compound & space group & case & functional & remark & result \\
\hline
monoclinic Ta7C3 & C2/m, No. 12 & - & DFT (r2SCAN) & - & formation energy per atom -0.59 eV/atom \\
Co5RhIr4 & P-1 & - & DFT (r2SCAN) & - & V_zz(Rh) 3.92 ×10²¹ V/m²; asymmetry parameter of the electric field gradient at Rh 0.01 \\
hexagonal Eu4OBr6 (11-20) surface & P63mc, No. 186 & Br (out of EuBr2) termination above EuBr (out of EuBr2) and Eu2OBr2 & r2SCAN+rVV10 & - & mean tensile surface stress (τ_11 + τ_22)/2 0.2 N/m \\
tetragonal Ti4CrSi3 (211) surface & I4/mcm, No. 140 & Ti termination above 2 Ti & DFT (r2SCAN) & - & outward shift δz of outer Ti atoms with respect to mid-slab -0.26 Å \\
tetragonal ZnGaAlTe4 & I-4, No. 82 & evaluated at temperature T = 600 K & r2SCAN+rVV10 & - & third-order anharmonic force in classically sampled thermal configurations as a percent of the harmonic force 26; percentage contribution of four-phonon processes to the scattering of heat-carrying phonons 14; percentage of lattice thermal conductivity from wave-like tunnelling 2 \\
Na3Ce2(CO3)4F & P63/mmc & - & hybrid DFT (HSE06) & - & calculated VBM–CBM gap 4.62 eV \\
rhombohedral In3CrS6 & R3, No. 146 & - & hybrid DFT (HSE06) & - & electronic dielectric constant 7.98; refractive index n 2.83; optical anisotropy Δn 0.009; optical reflectivity at photon energies below E_g 0.228; electronic dipole polarizability 34.9 Å³ per formula unit \\
Fd-3m LuIr2(100) on Pm-3m K3OI(100) & - & - & r2SCAN+rVV10 & - & shortest nearest-neighbour distance across the interface 2.04 Å; interface dipole barrier 2.73 eV \\
rhombohedral Sb2Se3 (0001) surface & R-3c, No. 167 & Sb termination above 3 Se & r2SCAN+rVV10 & - & mean tensile surface stress (τ_11 + τ_22)/2 1.0 N/m \\
monoclinic Ag2PbBr4 & C2/m, No. 12 & -0.75% equibiaxial strain in (010) & DFT (r2SCAN) & doubtful: it relaxed to a cell whose proportions differ from the given one's by over 8% & total energy per atom referenced to zero strain 0.303 meV/atom; average in-plane stress (tensile positive) -0.198 GPa \\
Cs2Cd3Te4 & Ibam & - & r2SCAN+rVV10 shifted to the HSE06 gap & - & calculated onset energy in excess of the band gap E_g 0.11 eV; optical absorption edge at 10 μm⁻¹ (direct transitions only) 3.31 eV; direct contribution to the absorption coefficient at 589 nm 0.00 per μm; theoretical maximum power conversion efficiency of a 0.5 μm thick solar cell from direct absorption 10.6 % \\
monoclinic Ba2Au6InGa & C2/m, No. 12 & - & DFT (r2SCAN) & - & intraband plasma frequency 3.38 eV; rms electron group velocity at E_F 5.68 ×10⁵ m/s; resistivity–mean free path product (ρλ) 25.9 ×10⁻¹⁶ Ω m²; lowest free-carrier plasma energy 2.80 eV; highest plasma frequency ω_p in any direction 3.66 eV; ρλ product along the best axis 22.7 ×10⁻¹⁶ Ω m² \\
monoclinic GaSi3C3N & Pm, No. 6 & evaluated at temperature T = 600 K & DFT (r2SCAN) & - & lattice thermal conductivity κ_L 58 W/mK; lattice contribution to thermal conductivity in the isotopically pure limit 60 W/mK; κ_lat (grain size 100 nm) 25 W/mK; lattice heat diffusivity 17 mm²/s; isochoric heat capacity Cv 3.34 MJ/(m³ K); heat-capacity-weighted relative anharmonic linewidth (% of phonon frequency) 0.54 \\
tetragonal LaNi9Ge2 & I41/amd, No. 141 & - & DFT (r2SCAN) & - & density of states at the Fermi level 0.58 per eV per atom \\
rhombohedral Ge2TeI2 & R-3m, No. 166 & - & r2SCAN+rVV10 & - & hole eff. mass (ab plane) 0.28 m₀; c-axis hole mass m_h,c 1.1 m₀ \\
Sr2SiO4 & Fddd & - & DFT (r2SCAN) & - & electron effective mass along the b axis 0.41 m₀; m_e*[100] 0.43 m₀; electron effective mass m_e* along the c direction 0.50 m₀ \\